Computed values

compound; space group; functional; result
Pt4Ni2Si3; Amm2, No. 38; MACE-MPA-0 (machine-learned potential); "cell volume 251.1 Å³; number of formula units Z 2; volume per atom 13.95 Å³"
LaAs5O9; Cm; r2SCAN+rVV10; unit cell volume (Z = 2) 490.8 Å³
magnesium aluminum oxide; Cmcm, No. 63; PET-OMAD-S (machine-learned potential); "unit-cell volume 240.4 Å³; number of formula units Z 4"
PdBa2O3; Immm, No. 71; MACE-MPA-0 (machine-learned potential); volume of the conventional unit cell (12 atoms) 218.1 Å³